Computed values

Formula	Case	Functional	Result
C15 YIr2	(110)-oriented surface, top layer half a layer of Ir, then YIr	DFT-r2SCAN	average surface stress (fxx + fyy)/2 (positive in tension) 2.0 N/m
film of Lu2Ti2O7(110) on cubic CdS(110)	-	r2SCAN+rVV10 with HSE06 band edges	ΔEv (Lu2Ti2O7 relative to CdS) -1.15 eV; ΔEc (Lu2Ti2O7 relative to CdS) 1.01 eV